Computed values

HoB2C2 in P4/mbm
functional: r2SCAN meta-GGA
electrical resistivity at 300 K: 17.0 μΩ cm

Ba<sub>4</sub>RhAgZn<sub>2</sub> in P-6m2
functional: r2SCAN meta-GGA
electrical resistivity at 300 K: 61.0 μΩ cm

Sc<sub>4</sub>Se<sub>3</sub>S<sub>2</sub> in C2/m
functional: r2SCAN meta-GGA
electrical resistivity at 300 K: 52.0 μΩ cm

TmMgIn in P-62m
functional: r2SCAN meta-GGA
electrical resistivity at 300 K: 27.0 μΩ cm